{"compound": "BaTiP2", "space_group": "Pnma", "method": "PET-MAD, harmonic, on a structure that the potential relaxed and DFT didn't", "upper-to-lower edge frequency ratio of the lowest phonon band gap (machine-learning potential, 1 if no gap)": 1.07, "EZP (ML potential) [meV atom⁻¹]": 36.2, "vibrational entropy at 298 K from a machine-learning potential [J/(mol K)]": 127.2}
{"compound": "LiNi2P2", "space_group": "I4/mmm", "method": "r2SCAN", "S_vib(50 K) [J/(mol K)]": 6.0, "S_vib(100 K) [J/(mol K)]": 28.5, "S_vib(200 K) [J/(mol K)]": 81.0, "S_vib(298 K) [J/(mol K)]": 122.0, "S_vib(600 K) [J/(mol K)]": 203.0, "S_vib(1000 K) [J/(mol K)]": 265.5}
{"compound": "CaRh2O4", "space_group": "Fd-3m", "method": "r2SCAN", "S_vib(50 K) [J/(mol K)]": 7.0, "S_vib(100 K) [J/(mol K)]": 26.6, "S_vib(200 K) [J/(mol K)]": 75.6, "S_vib(298 K) [J/(mol K)]": 121.8, "S_vib(600 K) [J/(mol K)]": 226.1, "S_vib(1000 K) [J/(mol K)]": 310.8}
{"compound": "TaNiPt", "space_group": "C2/m", "method": "PBEsol+DMFT", "Sommerfeld constant [mJ/(mol K²)]": 3.645}